Calculated properties

Crystal & Symmetry & Case & Theory & Result \\
\hline
Ag4 Al4 Mg5 & I4/m, #87 & - & r²SCAN & reflectivity for light of wavelength 450 nm 79 %; reflectivity for light of wavelength 550 nm 78 %; reflectivity for light of wavelength 633 nm 75 %; reflectivity for light of wavelength 650 nm 76 % \\
MgGeAs2 & I-42d & +1.2% biaxial strain in the (100) plane & SevenNet-l3i5+D3(BJ) (machine-learned potential) & strain energy 1.227 meV per atom; half-trace of the in-plane stress tensor (compression negative) 0.655 GPa \\
As1 O4 Ta1 & P2$_1$/c, #14 & - & HSE06 & calculated band gap 4.6 eV \\
Al3 Cu2 Ni2 & I4mm, #107 & -2.4% biaxial strain in the (001) plane & rev-vdW-DF2 & near-Fermi-level density of states (DOS, window half-width ≈ 0.2 eV) 0.312 states/eV per atom \\